Calculated properties

Formula & Space group & Case & Method & Frequency of the lowest Γ-point optical mode (negative values denote imaginary frequencies) [1/cm] \\
\hline
NbTiSi & I4/mmm, No. 139 & - & DFT (PBEsol) & 136.0 \\
Tl$_{2}$Ga$_{2}$S$_{3}$Te & P3m1, No. 156 & under 2 GPa & r²SCAN+D3(BJ) & 22.69 \\